First-principles data

Within PET-OMat-S (machine-learned potential), Mn$_5$Co$_2$Ni$_5$ (#12) is found to have a unit cell volume of 269.8 Å³ and a number of atoms in the cell of 24.
CsSbTeO$_6$ (#74) was studied in r2SCAN, where its unit cell volume (36 atoms) equals 535.0 Å³.
Within r²SCAN+rVV10, stibioclaudetite (SbAsO$_3$) (#14) is found to have a unit cell volume of 317.4 Å³ and a number of atoms in the cell of 20.
Within PET-MAD-S 1.6 (machine-learned potential), Rb$_2$CaBr$_4$ (#12) is found to have a unit cell volume (Z = 2) of 497.7 Å³.
SiH$_4$ (silane) (#63) was studied in PBEsol, where its unit cell volume (20 atoms) equals 136.2 Å³.
Within r²SCAN+rVV10, AlPTe$_4$ (#112) is found to have a unit cell volume (12 atoms) of 417.7 Å³.
Within PET-MAD-S 1.6 (machine-learned potential), Rb$_4$GaVF$_{12}$ (#164) is found to have a unit cell volume (18 atoms) of 296.1 Å³.
Within PET-MAD-S 1.6 (machine-learned potential), Ca$_2$La$_2$Ir$_3$RuSn$_4$ (#42) is found to have a unit cell volume of 1159 Å³, a number of formula units Z of 4 and a volume per atom of 24.14 Å³.
BaAl$_2$B$_2$O$_7$ (#155) was studied in PBEsol, where its unit cell volume (hexagonal axes, Z = 3) equals 533.7 Å³.
HgMgBi (#129) was studied in PBEsol, where its unit cell volume equals 150.4 Å³ and its number of atoms in the cell equals 6.
Within r2SCAN, KCaBO$_3$ (#12) is found to have a unit cell volume of 321.8 Å³ and a number of formula units Z of 4.
Within r2SCAN, NaLa$_2$TlSe$_3$S (#1) is found to have a unit cell volume of 481.9 Å³ and a number of formula units Z of 2.
Mn$_2$CoPt$_2$Ni$_3$ (#38) was studied in PET-OMat-S (machine-learned potential), where its unit cell volume (Z = 2) equals 201.8 Å³.
Sr$_2$Ta$_2$O$_7$ (strontium pyrotantalate) (#36) was studied in r2SCAN, where its unit cell volume equals 616.0 Å³ and its number of formula units Z equals 4.
V6WGe (Pm-3) was studied in LDA, where its unit cell volume (8 atoms) equals 105.6 Å³ and its volume per atom equals 13.20 Å³.
Within r2SCAN, Au7Cd2Ag (Cm) is found to have a unit cell volume (Z = 2) of 358.8 Å³.
Within r2SCAN, Li$_6$GeSi (#74) is found to have a unit cell volume of 481.0 Å³ and a number of formula units Z of 4.
Ti4NbMo3C4 (R3m) was studied in HSE06, where its unit cell volume (hexagonal axes, Z = 3) equals 456.5 Å³.
Rb$_3$Hg$_3$Cl$_5$ (#10) was studied in r²SCAN+rVV10, where its unit cell volume equals 380.0 Å³, its number of atoms in the cell equals 11 and its volume per atom equals 34.55 Å³.
FeAuGa$_2$ (#123) was studied in PBEsol, where its unit cell volume equals 55.93 Å³, its number of atoms in the cell equals 4 and its volume per atom equals 13.98 Å³.
Within r2SCAN, GeC (germanium carbide) (#156) is found to have a unit cell volume (Z = 14) of 333.4 Å³ and a volume per atom of 11.91 Å³.
Within r2SCAN, Ba$_3$O$_2$ (#109) is found to have a unit cell volume of 742.5 Å³ and a number of formula units Z of 4.
Within PBE, Ba$_2$LuNbO$_6$ (#225) is found to have a unit cell volume (Z = 4) of 599.5 Å³ and a volume per atom of 14.99 Å³.
Within r²SCAN+rVV10, Mn$_2$VTe$_5$ (#187) is found to have a unit cell volume of 209.8 Å³ and a number of formula units Z of 1.
Cu$_3$FeS$_4$ (#121) was studied in HSE06, where its unit cell volume (16 atoms) equals 290.7 Å³ and its volume per atom equals 18.17 Å³.
Within HSE06, NaLaTi$_2$O$_6$ (sodium lanthanum titanate) (#121) is found to have a unit cell volume of 228.0 Å³, a number of formula units Z of 2 and a volume per atom of 11.40 Å³.
HfTiO4 (P321) was studied in PBEsol, where its unit cell volume equals 310.6 Å³ and its number of atoms in the cell equals 12.
Within MACE-MPA-0 (machine-learned potential), HfZrO4 (I41/a) is found to have a unit cell volume (24 atoms) of 277.0 Å³ and a volume per atom of 11.54 Å³.
Within SevenNet-0+D3(BJ) (machine-learned potential), Sb$_2$TeSe (#156) is found to have a unit cell volume of 351.6 Å³ and a number of formula units Z of 3.
Within AM05, CuGe (P6/mmm) is found to have a unit cell volume (6 atoms) of 92.29 Å³.
Within r²SCAN+rVV10, BaZnGa$_2$Ge (#119) is found to have a unit cell volume of 218.1 Å³ and a number of atoms in the cell of 10.
Within HSEsol, BeSi$_4$O$_9$ (#5) is found to have a unit cell volume (Z = 4) of 658.6 Å³.